Simulation summary

Within r2SCAN meta-GGA, Rb2Bi2(SeO3)3F2 (Cm, monoclinic) is found to have a powder SHG coefficient of 2.53 pm/V, a maximum SHG coefficient d for parallel pump and harmonic polarizations of 4.47 pm/V and a Miller coefficient of 0.151 pm/V.

Sr3Lu4O9 (R3, rhombohedral) was studied in r2SCAN meta-GGA, where its powder SHG coefficient equals 1.40 pm/V, its maximum SHG coefficient d for parallel pump and harmonic polarizations equals 2.00 pm/V and its Miller coefficient equals 0.069 pm/V.

Within r2SCAN meta-GGA, SrMgSF2 (P4mm, tetragonal) is found to have a powder SHG coefficient of 0.89 pm/V, a maximum SHG coefficient d for parallel pump and harmonic polarizations of 1.61 pm/V and a Miller coefficient of 0.101 pm/V.

Within r²SCAN+rVV10, Ta2O5 (C2/m, monoclinic) is found to have a powder SHG coefficient of 0.00 pm/V and a maximum SHG coefficient d for parallel pump and harmonic polarizations of 0.00 pm/V.

ZnBeTe2 (Pmc21, orthorhombic) was studied in r2SCAN meta-GGA, where its powder SHG coefficient equals 15.1 pm/V, its maximum SHG coefficient d for parallel pump and harmonic polarizations equals 33.7 pm/V and its Miller coefficient equals 0.061 pm/V.

BaSrAuBi (F-43m, cubic) was studied in r2SCAN meta-GGA, where its powder SHG coefficient equals 39.6 pm/V, its maximum SHG coefficient d for parallel pump and harmonic polarizations equals 54.1 pm/V, its index of refraction (n) equals 4.355 and its Miller coefficient equals 0.007 pm/V.

Be2SnSiAs4 (I-4, tetragonal) was studied in r2SCAN meta-GGA, where its powder SHG coefficient equals 32.6 pm/V, its maximum SHG coefficient d for parallel pump and harmonic polarizations equals 44.6 pm/V and its Miller coefficient equals 0.037 pm/V.

K2CdSn (Cmcm, orthorhombic) was studied in r2SCAN meta-GGA, where its powder SHG coefficient equals 0.00 pm/V and its maximum SHG coefficient d for parallel pump and harmonic polarizations equals 0.00 pm/V.

Within r2SCAN meta-GGA, Ti2Pt2InSb (I-42d, tetragonal) is found to have a powder SHG coefficient of 36.6 pm/V, a maximum SHG coefficient d for parallel pump and harmonic polarizations of 50.0 pm/V and a Miller coefficient of 0.006 pm/V.

Within r2SCAN meta-GGA, PON (I212121, orthorhombic) is found to have a powder SHG coefficient of 2.07 pm/V, a maximum SHG coefficient d for parallel pump and harmonic polarizations of 2.83 pm/V and a Miller coefficient of 0.244 pm/V.

Within r2SCAN meta-GGA, CsSiB3O7 (Pna21, orthorhombic) is found to have a powder SHG coefficient of 0.47 pm/V, a maximum SHG coefficient d for parallel pump and harmonic polarizations of 0.81 pm/V and a Miller coefficient of 0.169 pm/V.

MgZnTi2O6 (R3, rhombohedral) was studied in r2SCAN meta-GGA, where its powder SHG coefficient equals 2.33 pm/V, its maximum SHG coefficient d for parallel pump and harmonic polarizations equals 3.18 pm/V and its Miller coefficient equals 0.041 pm/V.

Ba5As2O2 (Ima2, orthorhombic) was studied in r2SCAN meta-GGA, where its powder SHG coefficient equals 17.8 pm/V, its maximum SHG coefficient d for parallel pump and harmonic polarizations equals 32.8 pm/V and its Miller coefficient equals 0.104 pm/V.

As measured, GaAs (F-43m) has a refractive index of 3.6 (zincblende, single crystal, n0). GaAs was studied in r2SCAN meta-GGA, where its powder SHG coefficient equals 94.7 pm/V, its maximum SHG coefficient d for parallel pump and harmonic polarizations equals 129 pm/V, its index of refraction (n) equals 3.41 and its Miller coefficient equals 0.079 pm/V.

half-Heusler TiCoSb (F-43m) was studied in r2SCAN meta-GGA, where its powder SHG coefficient equals 19.8 pm/V, its maximum SHG coefficient d for parallel pump and harmonic polarizations equals 27.1 pm/V, its index of refraction (n) equals 4.294 and its Miller coefficient equals 0.004 pm/V.

AgAl5Se8 (P-42m, tetragonal) was studied in r2SCAN meta-GGA, where its powder SHG coefficient equals 7.40 pm/V, its maximum SHG coefficient d for parallel pump and harmonic polarizations equals 10.1 pm/V and its Miller coefficient equals 0.074 pm/V.

wurtzite AlP (P63mc) was studied in r2SCAN meta-GGA, where its powder SHG coefficient equals 8.13 pm/V, its maximum SHG coefficient d for parallel pump and harmonic polarizations equals 15.9 pm/V and its Miller coefficient equals 0.031 pm/V.

LiNbO3-type ZnTiO3 was studied in r2SCAN meta-GGA, where its powder SHG coefficient equals 11.0 pm/V, its maximum SHG coefficient d for parallel pump and harmonic polarizations equals 25.6 pm/V and its Miller coefficient equals 0.118 pm/V.

Within r2SCAN meta-GGA, Ti2Sn3O10 (Cmm2, orthorhombic) is found to have a powder SHG coefficient of 0.12 pm/V, a maximum SHG coefficient d for parallel pump and harmonic polarizations of 0.21 pm/V and a Miller coefficient of 0.002 pm/V.

Within r2SCAN meta-GGA, BaZnSiO4 (P63) is found to have a powder SHG coefficient of 0.47 pm/V, a maximum SHG coefficient d for parallel pump and harmonic polarizations of 0.75 pm/V and a Miller coefficient of 0.058 pm/V.

Within r2SCAN meta-GGA, YBiTe3 (R3m, rhombohedral) is found to have a powder SHG coefficient of 184 pm/V, a maximum SHG coefficient d for parallel pump and harmonic polarizations of 256 pm/V and a Miller coefficient of 0.101 pm/V.

ZnGa2Te3Se (P1) was studied in r2SCAN meta-GGA, where its powder SHG coefficient equals 71.1 pm/V, its maximum SHG coefficient d for parallel pump and harmonic polarizations equals 114 pm/V and its Miller coefficient equals 0.162 pm/V.

Within r²SCAN+rVV10, SnO (Cmce, orthorhombic) is found to have a powder SHG coefficient of 0.00 pm/V and a maximum SHG coefficient d for parallel pump and harmonic polarizations of 0.00 pm/V.

YInS3 (Ama2, orthorhombic) was studied in r2SCAN meta-GGA, where its powder SHG coefficient equals 8.66 pm/V, its maximum SHG coefficient d for parallel pump and harmonic polarizations equals 12.8 pm/V and its Miller coefficient equals 0.128 pm/V.

Within r2SCAN meta-GGA, LaNb3O9 (C2, monoclinic) is found to have a powder SHG coefficient of 9.57 pm/V, a maximum SHG coefficient d for parallel pump and harmonic polarizations of 15.2 pm/V and a Miller coefficient of 0.124 pm/V.

Within r2SCAN meta-GGA, Sb3AsS6 (Pmc21, orthorhombic) is found to have a powder SHG coefficient of 46.7 pm/V, a maximum SHG coefficient d for parallel pump and harmonic polarizations of 83.7 pm/V and a Miller coefficient of 0.040 pm/V.

Ge3SiO8 (P3221) was studied in r2SCAN meta-GGA, where its powder SHG coefficient equals 0.87 pm/V, its maximum SHG coefficient d for parallel pump and harmonic polarizations equals 1.26 pm/V and its Miller coefficient equals 0.153 pm/V.

Within r2SCAN meta-GGA, Ag3PtF7 (Cm) is found to have a powder SHG coefficient of 8.85 pm/V, a maximum SHG coefficient d for parallel pump and harmonic polarizations of 20.2 pm/V and a Miller coefficient of 0.471 pm/V.

Within r2SCAN meta-GGA, Mo3Se2S4 (P3m1, trigonal) is found to have a powder SHG coefficient of 4.54 pm/V, a maximum SHG coefficient d for parallel pump and harmonic polarizations of 8.39 pm/V and a Miller coefficient of 0.004 pm/V.

Sm3CuSiS7 (P63, hexagonal) was studied in r2SCAN meta-GGA, where its powder SHG coefficient equals 1.60 pm/V, its maximum SHG coefficient d for parallel pump and harmonic polarizations equals 3.28 pm/V and its Miller coefficient equals 0.008 pm/V.